Simulation summary

r2SCAN+rVV10 run on monolayer SnS2 on Al(111) (remark: the sheet didn't stay whole) finished: unrelaxed W_sep = 6.59 J/m2, interlayer distance = 1.64 angstrom, contact work function = 4.12 eV, vacuum level shift on adding the 2D layer = 1.87 eV
r²SCAN run on AsCoV in P-62m finished: number of electrons in occupied 4p states per As atom = 3.8, As 4p-band center vs. EF (occupied states) = -5.12 eV
MACE-MPA-0 (machine-learned potential) run on Ba4AsP in P4/mmm finished: compression modulus = 28 GPa
AM05 run on Ca₃OZn in Pm-3m finished: wavenumber of the lowest-lying optical phonon at the Brillouin zone centre (negative if imaginary) = 103.0 cm⁻¹
r²SCAN run on As₂FeLa₂O₂Ru in P-4m2 finished: compression modulus = 95 GPa
HSE run on KNa2SbBr6 in R3 finished: calculated band-gap energy = 4.0 eV
r²SCAN run on Ir₂SnZr₂ in P4/mbm finished: abs. cross section per particle volume (small sphere in water, 400–700 nm) = 11 μm²/μm³, abs. cross section per particle volume (small sphere in water, 700–1350 nm) = 4.4 μm²/μm³
r²SCAN run on C15 ScAl2 in Fd-3m, (100) surface, ending in half a plane of Sc over 2 Al finished: half the trace of the surface stress tensor (tensile positive) = 1.3 N/m
r²SCAN run on F₇KSc₂ in Cmmm, neutral vacancy on the Sc sublattice (V_Sc), Sc-rich finished: E_f = 19.3 eV
r2SCAN+U run on ZnVO(PO4) in C2/c finished: average frequency weighted by the Zn partial VDOS = 150 cm⁻¹, average frequency weighted by the V partial VDOS = 303 cm⁻¹, average frequency weighted by the P partial VDOS = 634 cm⁻¹, average frequency weighted by the O partial VDOS = 503 cm⁻¹
r2SCAN+rVV10 run on C6H5N3O3 in P21/c finished: calculated Eg^dir = 2.48 eV
r2SCAN+rVV10 run on I41md NbP(001) on Pm-3m SrTiO3(110) finished: shortest interfacial contact distance = 1.94 angstrom
r²SCAN run on Al₃FeMn₂ in P4/mmm, (103) surface, top layer Al3FeMn2, then Al3FeMn2 finished: half the trace of the surface stress tensor (tensile positive) = 0.8 N/m
r²SCAN run on NiSi/Si(110) contact, with segregated Mg finished: specific interfacial energy = 1.15 J/m2
AMSET without the carriers' screening of phonons (r2SCAN's bands fitted to HSE06's, with spin-orbit coupling) run on AgCuGeMgTe₄ in I-4, temperature: 900, bands: hse06, carriers: electrons, doping: 19 finished: μn at 900 K from AMSET = 48 cm²/Vs, AMSET-calculated n-type mobility at 900 K along the axis with the second-highest mobility = 52 cm²/Vs, relative contribution of polar optical phonons to electron scattering in the pure crystal at 900 K = 78 %, polar optical phonon scattering rate of electrons in the pure crystal at 900 K = 54.8 per ps, electron drift mobility μ computed using AMSET at a carrier density of 10¹⁹ cm⁻³ and 900 K = 37 cm²/Vs, electrical conductivity at an electron concentration of 10¹⁹ cm⁻³ and 900 K (AMSET) = 59 S/cm
r²SCAN run on AlMg₁₄Sn in Amm2 finished: volume per atom = 22 Å3/atom
r2SCAN+rVV10 run on Er₂K₃S₆Y in C2/m (remark: 4f levels left out) finished: energy above the convex hull = 0.0 meV/atom, D_calc = 4.05 g/cm3
GGA-PBEsol run on Ge₂Rh₆SnTi₃ in Immm finished: volume per atom = 14 Å3/atom
r²SCAN run on Fr2LiRh3F12 in R-3m finished: electron DOS effective mass = 13 m0, effective density of states for electrons at T = 300 K = 1.2e+21 per cm³, energy difference between the first and second conduction bands = 0.00 eV, effective hole mass = 11 m0, mdh* = 11 m0, effective density of states at the valence band edge at 300 K = 9.3e+20 per cm³
MS0 run on Mg4Hg6Te5S3Se2 in C2 (remark: doubtful: it includes the strain energy of another functional's geometry) finished: ΔH_mix relative to Mg₂Hg₃S₄Se (I-4m2) and Mg₂Hg₃Te₄Se (I-4m2) = 35.97 meV/atom
r2SCAN+SOC run on Ag₃IS in R3 finished: valence-band spin splitting Δv = 220 meV, CB spin splitting = 0.00 meV, linear spin-splitting coefficient of the conduction band = 0.08 eV Å
r²SCAN run on C₅Ta₂Ti₄ in C2/m finished: volume per atom = 11 Å3/atom
r²SCAN run on AlB2-type BaGa₂ finished: temperature coefficient of resistivity at 300 K = 0.35 % per K, electrical resistivity at 77 K = 16 micro-ohm cm, resistivity of a 8 nm nanowire along the most favorable of the three axes at 300 K = 82 micro-ohm cm, current-weighted carrier mean free path ℓ (300 K) = 3.8 nm, Drude lifetime τD at T = 300 K = 6.9 fs, electronic thermal conductivity from the Wiedemann–Franz law at 300 K = 8.9 W m⁻¹ K⁻¹
HSE run on CoCu₄Hf in F-43m finished: DOS within ~0.2 eV of EF = 0.407 states/eV per atom, DOS spin polarization near EF = -16.26 %, maximum local spin moment = 2.009 Bohr magnetons
r²SCAN run on CrPuS₃ in Pnma finished: Js = 0.62 T, P(EF) = 100 %
r²SCAN run on ZrNiAs in P63/mmc finished: N_4d(EF) of Zr in states/(eV·Zr atom) = 0.14, N_3d(EF) of Ni in states/(eV·Ni atom) = 0.10, N_4s(EF) of As in states/(eV·As atom) = 0.003, N_4p(EF) of As in states/(eV·As atom) = 0.020
r²SCAN run on La₄Ni₃Pt in Pmm2 finished: unscreened plasma frequency = 4.33 eV, r.m.s. Fermi speed = 4.66 ×10⁵ m/s, resistivity–mean free path product (ρλ) = 12.8 ×10⁻¹⁶ Ω m², ωp,min = 3.25 eV, Drude plasma energy (maximum over directions) = 5.09 eV, ρ0λ along the best axis = 9.45 ×10⁻¹⁶ Ω m²
GGA-PBEsol run on SrRu2GeP in I4mm, neutral Ge interstitial, 25-atom cell finished: DOS within ~0.4 eV of EF = 0.363 states/eV per atom
r2SCAN+SOC run on KClF6 in R-3 finished: valence-band spin splitting Δv = 0.00 meV, spin-splitting coefficient αVB = 0.00 eV Å, CB spin splitting = 0.00 meV, linear spin-splitting coefficient of the conduction band = 0.00 eV Å
r²SCAN run on Mg2SiO4 in Fd-3m finished: compression modulus = 191 GPa [lab value: bulk modulus = 166 GPa (ringwoodite, adiabatic, hydrous with 2.30 wt% H2O, Brillouin)]
r2SCAN+rVV10 run on PrMg(100)/CaSb₂O₆(10-11) interface finished: shortest interfacial contact distance = 1.98 angstrom, interface dipole = -1.74 eV
r2SCAN+SOC run on Cl₂HLa in R3m finished: valence-band spin splitting Δv = 3 meV, CB spin splitting = 17 meV